Formula; Space group; Theory; Remark; Result
AgScV2O6 (silver scandium vanadium oxide); P4/mmm; rSCAN; "doubtful; another spin order may be lower"; magnetic moment 1.99 μB/formula unit
In2AlAsTe3; Pm; hybrid DFT (HSE06); -; net magnetic moment per f.u. 0.00 μ_B
inverse spinel NiFe2O4; Imma; B3LYP; -; total magnetic moment 2.00 μB/formula unit
Sn4Te3; R-3m; rev-vdW-DF2; -; total magnetic moment 0.00 μB per formula unit
intermetallic La2ZnGa3; Fmmm; DFT (r2SCAN); -; net magnetic moment per f.u. 0.34 μ_B
intermetallic Ni5Au; P4/mmm; rVV10+SOC; another spin order may be lower; magnetic moment 2.76 μB per formula unit
LuO(OH); P21/m; hybrid DFT (HSE06); -; magnetic moment 0.00 μB per formula unit
Sc6IrSb2; P-62m; DFT-PBE; -; total spin moment per formula unit 0.00 μB
Ba2CuNiO4 (barium copper nickel oxide); C2/m; r2SCAN+rVV10; another spin order may be lower; magnetic moment 1.00 μB per formula unit
LiCr3O2F6; P21/c; PBE+U; another spin order may be lower; total spin moment 3.0 μB/formula unit
intermetallic HfFe4Pd; F-43m; r2SCAN+SOC; -; total magnetic moment per formula unit 9.52 μB
GdBr2Cl; C2/m; r2SCAN+rVV10; -; total magnetic moment 0.00 μB per formula unit
Fe2SnSi3; I4mm; DFT-PBEsol; -; total spin moment 0.26 μB per formula unit
Rb2NiP2 (rubidium nickel phosphide); Cmcm; DFT-PBE; -; net moment per formula unit 0.00 μB
Na5Mn4FeO10 (sodium manganese iron oxide); R-3m; PBE+U; another spin order may be lower; total magnetic moment per formula unit 21.0 μB
NiAuCu2; R3m; DFT (r2SCAN); -; total spin moment 0.38 μB per formula unit
Ba2Ta2O7 (barium tantalum oxide); Immm; DFT (r2SCAN); -; total magnetic moment per formula unit 0.00 μB
Zr3MnO (zirconium manganese oxide); Pm-3m; PBEsol+U; another spin order may be lower; total magnetic moment 3.73 μB/formula unit
intermetallic Ni3Co2; Cmmm; hybrid DFT (HSE06); another spin order may be lower; magnetic moment per formula unit 6.33 μB
Mo2O3 (molybdenum oxide); Ia-3; r2SCAN+U; -; M_tot 0.00 μB per formula unit
KSiBO4; P31c; DFT-PBEsol; -; magnetic moment 0.00 μB per formula unit
Na2Li2MoO4 (sodium lithium molybdenum oxide); C2/m; DFT-PBEsol; another spin order may be lower; total magnetic moment per formula unit 2.00 μB
K2U2Se5 (potassium uranium selenide); Cmce; r2SCAN+rVV10; -; magnetic moment per formula unit 4.00 μB
MnWO4 (manganese tungsten oxide); P2/c; DFT-PBEsol; other calculations of this phase find no net moment; M_tot 5.00 μB per formula unit
Cs2K(CO3)F; C2; DFT (r2SCAN); -; total magnetic moment 0.00 μB/formula unit
Hf4Ni3P8; P-4m2; DFT (r2SCAN); -; net magnetic moment per f.u. 0.00 μ_B
Au4S (gold sulfide); R-3m; r2SCAN+rVV10; -; total spin moment 0.00 μB/formula unit
double perovskite Ca2FeOsO6; P21/c; DFT-PBEsol; doubtful; magnetic moment per formula unit 2.0 μB
CrBr2 (chromium bromide); P42/mnm; vdW-DF-cx; -; total spin moment 4.00 μB/formula unit
intermetallic Li2SrBi2; P4/nmm; r2SCAN+rVV10; -; total magnetic moment 0.00 μB per formula unit
LiBaCuSiTe4; I-4; hybrid DFT (HSE06); -; net moment 0.00 μB/formula unit
Zr2VAl3; R-3m; r2SCAN+SOC; other calculations of this phase find no net moment; net magnetic moment 1.23 μB/formula unit